At the r2SCAN level, La2MnC4 (space group Ibam) shows a ⟨V_Bader⟩(La) of 21.0 Å^3, a ⟨V_Bader⟩(Mn) of 12.6 Å^3 and a ⟨V_Bader⟩(C) of 13.9 Å^3.
According to r2SCAN, Sn₄(PO₄)₃ (space group P6₃, no. 173) has a ⟨V_Bader⟩(Sn) of 22.5 Å^3, a ⟨V_Bader⟩(P) of 2.8 Å^3 and a ⟨V_Bader⟩(O) of 15.2 Å^3.
According to r2SCAN, NaCeVO₅ (space group C2/c, no. 15) has a ⟨V_Bader⟩(Na) of 9.9 Å^3, a ⟨V_Bader⟩(Ce) of 16.0 Å^3, a ⟨V_Bader⟩(V) of 7.6 Å^3 and a ⟨V_Bader⟩(O) of 18.0 Å^3.
According to r2SCAN, Mo2Pd9Cu (space group P4/mmm) has a ⟨V_Bader⟩(Mo) of 13.5 Å^3, a ⟨V_Bader⟩(Pd) of 15.3 Å^3 and a ⟨V_Bader⟩(Cu) of 11.9 Å^3.